{"compound": "zinc-blende InSb", "space_group": "F-43m", "method": "r2SCAN+rVV10", "surface energy of the most stable facet and termination [J/m^2]": 0.55}